Computed values

* GaAl₂P₃ (space group Imm2, #44), under biaxial strain of +3% in the (001) plane: PBEsol d_max from Al to its first coordination shell 2.392 angstrom, lattice strain perpendicular to the (001) planes -3.071 %
* YRuGa (space group Pnma, #62): r²SCAN Vzz(Ga) 4.64 ×10²¹ V/m², electric field gradient asymmetry η at the gallium nucleus 0.06, absolute value of the nuclear quadrupole coupling constant of gallium 19.2 MHz, max. NQR freq. (Ga) 9.61 MHz